Calculations on B19 MoIr with vdW-DF (remark: doubtful: the average over energy may be far from the value at the Fermi level itself, and can even change the other way) yield a density of states within about 0.2 eV of the Fermi energy of 0.731 states/eV per atom.

With PBEsol, we obtain for Al2 Ir1 [P4/mmm, #123] a density of states within about 0.2 eV of the Fermi energy of 0.323 states/eV per atom, a mean Fermi velocity ⟨v<sub>F</sub>⟩ of 8.438 10⁵ m/s, an orientationally averaged unscreened plasma frequency of 6.693 eV, a Drude ħω_p (ab-plane component) of 7.233 eV, a Drude plasma energy ħω_p along the c axis of 5.455 eV and a directionally averaged resistivity–mean free path product of 11.65 10⁻¹⁶ Ω m².

With PBE, we obtain for Cu1 Li3 [Pm-3m, #221] a density of states within about 0.2 eV of the Fermi energy of 0.375 states/eV per atom, a G<sub>Hill</sub> of 11.87 GPa, a VRH Young's modulus of 31.02 GPa, an elastic tensor component C<sub>11</sub> of 34.11 GPa, an elastic tensor component C<sub>12</sub> of 22.99 GPa and an elastic tensor component C<sub>44</sub> of 19.61 GPa.

With PBE, we obtain for a (11-20) slab of Bi1 Lu2 Pt2 Sb1 [R3m, #160] (6.9 Å thick film) (remark: doubtful) a density of states within about 0.2 eV of the Fermi energy of 0.212 states/eV per atom.

In experiments on unstrained Zn (P63/mmc), the plasma energy is 10.01 eV. With r2SCAN, we obtain for hexagonal close-packed Zn (+4.5% biaxial (11-20) strain at constant perpendicular cell length) a density of states within about 0.2 eV of the Fermi energy of 0.209 states/eV per atom, a mean Fermi velocity ⟨v<sub>F</sub>⟩ of 13.89 10⁵ m/s, an orientationally averaged unscreened plasma frequency of 8.761 eV, a directionally averaged resistivity–mean free path product of 10.10 10⁻¹⁶ Ω m², a strain-induced change in total energy of 33.04 meV/atom and a mean biaxial stress (tension positive) of 7.032 GPa.

Calculations on fluorite-type PtSn2 [Fm-3m] (-3% uniaxial strain along [111]) with LDA yield a density of states within about 0.2 eV of the Fermi energy of 0.365 states/eV per atom and a mean Fermi velocity ⟨v<sub>F</sub>⟩ of 8.423 10⁵ m/s.

Calculations on gamma-VH2 [Fm-3m] (-1.5% biaxial strain in the (001) plane, other dimensions held) with PBE yield a density of states within about 0.2 eV of the Fermi energy of 0.465 states/eV per atom, a mean Fermi velocity ⟨v<sub>F</sub>⟩ of 3.477 10⁵ m/s, an orientationally averaged unscreened plasma frequency of 5.112 eV, a Drude ħω_p (ab-plane component) of 5.062 eV, a Drude plasma energy ħω_p along the c axis of 5.209 eV and a directionally averaged resistivity–mean free path product of 7.074 10⁻¹⁶ Ω m².

Calculations on VIr3 [Pm-3m] with optB88-vdW yield a density of states within about 0.2 eV of the Fermi energy of 0.564 states/eV per atom and a mean Fermi velocity ⟨v<sub>F</sub>⟩ of 4.751 10⁵ m/s.

Calculations on PdAl [P213] with PBEsol yield a density of states within about 0.2 eV of the Fermi energy of 0.266 states/eV per atom, a G<sub>Hill</sub> of 71.63 GPa, a VRH Young's modulus of 188.0 GPa, an elastic tensor component C<sub>11</sub> of 270.2 GPa, an elastic tensor component C<sub>12</sub> of 115.3 GPa and an elastic tensor component C<sub>44</sub> of 68.01 GPa.

Calculations on rock-salt NbC [Fm-3m] (+1.5% uniaxial strain along [001], other dimensions held) with LDA yield a density of states within about 0.2 eV of the Fermi energy of 0.363 states/eV per atom, a mean Fermi velocity ⟨v<sub>F</sub>⟩ of 8.124 10⁵ m/s, an orientationally averaged unscreened plasma frequency of 7.549 eV, a Drude ħω_p (ab-plane component) of 7.581 eV, a Drude plasma energy ħω_p along the c axis of 7.483 eV and a directionally averaged resistivity–mean free path product of 7.083 10⁻¹⁶ Ω m².

Calculations on L12 TaCo3 [Pm-3m] (-1% uniaxial strain along [001]) with LDA yield a density of states within about 0.2 eV of the Fermi energy of 1.011 states/eV per atom and a mean Fermi velocity ⟨v<sub>F</sub>⟩ of 2.565 10⁵ m/s.

Calculations on Al1 Ru1 [P6<sub>3</sub>/mmc, #194] with r2SCAN yield a density of states within about 0.2 eV of the Fermi energy of 0.600 states/eV per atom and a mean Fermi velocity ⟨v<sub>F</sub>⟩ of 5.036 10⁵ m/s.

With PBE, we obtain for Ag1 Cu1 Sn3 [P3m1, #156] a density of states within about 0.2 eV of the Fermi energy of 0.402 states/eV per atom.

In the lab, V (Im-3m) shows a plasma energy of 4.92 eV (from infrared Drude fit, optical). Calculations on V [Im-3m] with PBE yield a density of states within about 0.2 eV of the Fermi energy of 1.794 states/eV per atom, a mean Fermi velocity ⟨v<sub>F</sub>⟩ of 3.894 10⁵ m/s, an orientationally averaged unscreened plasma frequency of 8.084 eV and a directionally averaged resistivity–mean free path product of 3.485 10⁻¹⁶ Ω m².

Calculations on NaCl-type ScS with PBE yield a density of states within about 0.2 eV of the Fermi energy of 0.543 states/eV per atom and a mean Fermi velocity ⟨v<sub>F</sub>⟩ of 7.150 10⁵ m/s.

With r2SCAN, we obtain for C2 Nb1 Zr1 [P-3m1, #164] a density of states within about 0.2 eV of the Fermi energy of 0.316 states/eV per atom and a mean Fermi velocity ⟨v<sub>F</sub>⟩ of 5.578 10⁵ m/s.

Calculations on C1 Cr1 N1 Nb1 [P3m1, #156] (at the lattice parameters of NbMoCN) with PBE (remark: doubtful) yield a density of states within about 0.2 eV of the Fermi energy of 0.556 states/eV per atom, a mean Fermi velocity ⟨v<sub>F</sub>⟩ of 2.155 10⁵ m/s, an orientationally averaged unscreened plasma frequency of 2.769 eV, a Drude ħω_p (ab-plane component) of 3.056 eV, a Drude plasma energy ħω_p along the c axis of 2.081 eV and a directionally averaged resistivity–mean free path product of 17.43 10⁻¹⁶ Ω m².

With PBEsol, we obtain for a (0 1 0) slab of Au1 Cu1 Sn8 [C222, #21] (5.8 Å thick film) (remark: doubtful) a density of states within about 0.2 eV of the Fermi energy of 0.475 states/eV per atom.

With PBEsol, we obtain for N1 V1 W1 [R3m, #160] a density of states within about 0.2 eV of the Fermi energy of 0.615 states/eV per atom, a mean Fermi velocity ⟨v<sub>F</sub>⟩ of 3.469 10⁵ m/s, a G<sub>Hill</sub> of 99.80 GPa, a VRH Young's modulus of 270.9 GPa, an elastic tensor component C<sub>11</sub> of 459.3 GPa and an elastic tensor component C<sub>12</sub> of 239.4 GPa.

With optB88-vdW, we obtain for NiAs-type PtSn [P6<sub>3</sub>/mmc, #194] (P = 2 GPa) a density of states within about 0.2 eV of the Fermi energy of 0.399 states/eV per atom and a mean Fermi velocity ⟨v<sub>F</sub>⟩ of 9.091 10⁵ m/s.

In experiments on Ag (Fm-3m), the shear modulus is 28 GPa (approximate), the Young's modulus is 79 GPa (polycrystal, 291 K, worked, static or longitudinal vibrations), the C11 is 124 GPa (fcc, 298 K) and the C12 is 94 GPa (fcc, single crystal). Calculations on Ag [Fm-3m] with r2SCAN yield a density of states within about 0.2 eV of the Fermi energy of 0.257 states/eV per atom, a mean Fermi velocity ⟨v<sub>F</sub>⟩ of 14.74 10⁵ m/s, a G<sub>Hill</sub> of 29.47 GPa, a VRH Young's modulus of 80.77 GPa, an elastic tensor component C<sub>11</sub> of 124.6 GPa and an elastic tensor component C<sub>12</sub> of 93.47 GPa.

Calculations on full-Heusler VFe<sub>2</sub>Al with LDA (remark: doubtful: the average over energy may be far from the value at the Fermi level itself, and can even change the other way) yield a density of states within about 0.2 eV of the Fermi energy of 0.121 states/eV per atom.

With PBEsol, we obtain for Heusler NbRu<sub>2</sub>Al (P = 9 GPa) a density of states within about 0.2 eV of the Fermi energy of 0.089 states/eV per atom, a G<sub>Hill</sub> of 138.2 GPa, a VRH Young's modulus of 357.8 GPa, an elastic tensor component C<sub>11</sub> of 484.4 GPa, an elastic tensor component C<sub>12</sub> of 192.0 GPa and an elastic tensor component C<sub>44</sub> of 133.2 GPa.

Calculations on HfNbC2 [I41/amd] with PBEsol yield a density of states within about 0.2 eV of the Fermi energy of 0.271 states/eV per atom, a G<sub>Hill</sub> of 210.1 GPa, a VRH Young's modulus of 506.3 GPa, an elastic tensor component C<sub>11</sub> of 642.2 GPa, an elastic tensor component C<sub>12</sub> of 106.3 GPa and an elastic tensor component C<sub>13</sub> of 112.0 GPa.